DFT (PBEsol) gives HgLi2Br4 in I-42m a largest coupling of a shear thickness vibration of 9.8 %, a largest transverse coefficient e31,f of a clamped film of 0.28 C/m² and a largest harvesting figure e31,f²/ε of 1.1 GPa.
DFT (PBEsol) gives Zn2NH2F3 in Cm a largest coupling of a shear thickness vibration of 5.2 %, a largest transverse coefficient e31,f of a clamped film of 0.24 C/m² and a largest harvesting figure e31,f²/ε of 1.3 GPa.
DFT (r2SCAN) predicts that RbNaPbF6 in P312 has a largest coupling of a shear thickness vibration of 1.1 %, a largest transverse coefficient e31,f of a clamped film of 0.13 C/m² and a largest harvesting figure e31,f²/ε of 0.4 GPa.